Simulation summary

- RbCrSe2 [R3m]: r²SCANh cell volume (hexagonal axes) 297.7 Å³, number of formula units Z 3
- tetragonal SiOS3 [I-4]: r²SCAN+rVV10 cell volume 834.8 Å³, number of atoms in the cell 40
- tetragonal YGaP2 [P-4m2]: LDA cell volume (Z = 1) 97.49 Å³, volume per atom 24.37 Å³
- rhombohedral InScGaAlO6 [R3]: MACE-MPA-0 (machine-learned potential) cell volume (hexagonal axes, 30 atoms) 326.5 Å³, volume per atom 10.88 Å³
- orthorhombic CrMn6B2 [Immm]: r2SCAN cell volume 415.4 Å³, number of formula units Z 4
- tetragonal YFe2SiB [I4mm]: r2SCAN cell volume 133.1 Å³, number of formula units Z 2